Calculated properties

At the PBE level, Al1 O4 Ta1 in Cmc2_1 shows a unit cell volume of 293.9 Å³ and a number of atoms in the cell of 24.
At the SevenNet-l3i5 (machine-learned potential) level, Zr2Mo2CN3 in Imm2 shows a volume of the unit cell of 189.0 Å³, a number of atoms in the cell of 16 and a volume per atom of 11.81 Å³.
At the r2SCAN level, Ce4Ni15Al5 in Amm2 shows a cell volume (48 atoms) of 687.4 Å³.
At the r²SCAN+rVV10 level, Au4 Pb2 S3 Se1 in P2_1 shows a volume of the conventional unit cell (20 atoms) of 485.2 Å³.